DFT results

According to r²SCAN, nisbite (nickel diantimonide) has a magnetic moment of 0.00 μB/formula unit.

At the r²SCAN level, Ag2BeSnS4 (I-4) shows a magnetic moment of 0.00 μB per formula unit.